C2H4N2Te2 (space group P2_1/c) was studied in HSE06+D3, where its average distance from the Te site to its first coordination shell equals 2.012 angstrom.